{"formula": "BiScO3", "sg": "R-3", "xc": "vdW-DF-cx", "unit-cell volume (hexagonal axes) [Å³]": 410.7, "number of atoms in the cell": 30}
{"formula": "ordered BaCd2PSb0.5As0.5", "sg": "I4mm", "xc": "SevenNet-l3i5 (machine-learned potential)", "unit cell volume (20 atoms) [Å³]": 645.7, "volume per atom [Å³]": 32.28}
{"formula": "HfZrAg", "sg": "P4/nmm", "xc": "r2SCAN", "volume of the unit cell (Z = 2) [Å³]": 125.3}
{"formula": "zincblende BP", "xc": "PBEsol", "cell volume V [Å³]": 92.80, "number of formula units Z": 4}
{"formula": "TiCoNi2Si2", "sg": "P21/m", "xc": "PBEsol", "unit cell volume [Å³]": 140.5, "number of atoms in the cell": 12}
{"formula": "Y3InN4", "sg": "R-3m", "xc": "MACE-MPA-0 (machine-learned potential)", "volume of the unit cell (hexagonal axes) [Å³]": 345.3, "number of atoms in the cell": 24, "volume per atom [Å³]": 14.39}
{"formula": "In2GaAl3Sb3As3", "sg": "Cm", "xc": "r2SCAN", "conventional cell volume [Å³]": 666.1, "number of formula units Z": 2}
{"formula": "Cu3SbTe4", "sg": "I-42m", "xc": "HSE06", "volume of the unit cell (16 atoms) [Å³]": 450.6}
{"formula": "ZrNbGa4", "sg": "P6/mmm", "xc": "r²SCAN+SOC", "cell volume V (Z = 1) [Å³]": 100.1}
{"formula": "Na2Li2TiO4", "sg": "C2/m", "xc": "PBEsol", "unit cell volume (18 atoms) [Å³]": 196.3}
{"formula": "ilmenite-type CoTiO3", "xc": "revTPSS", "unit-cell volume (hexagonal axes) [Å³]": 306.9, "number of atoms in the cell": 30}
{"formula": "IrPt", "sg": "R-3m", "xc": "MACE-MPA-0 (machine-learned potential)", "unit cell volume (hexagonal axes) [Å³]": 89.51, "number of atoms in the cell": 6}
{"formula": "Mn8Ru4Si3Ge", "sg": "P-43m", "xc": "PBEsol", "remark": "doubtful", "cell volume V (16 atoms) [Å³]": 190.3}
{"formula": "BaSeI", "sg": "Immm", "xc": "SevenNet-0 (machine-learned potential)", "volume of the conventional unit cell (Z = 4) [Å³]": 506.6}
{"formula": "Ta3Os", "sg": "P4/mmm", "xc": "optB86b-vdW", "cell volume [Å³]": 67.58, "number of formula units Z": 1}
{"formula": "AgIn2", "sg": "I4/mmm", "xc": "LDA", "cell volume V [Å³]": 126.2, "number of atoms in the cell": 6}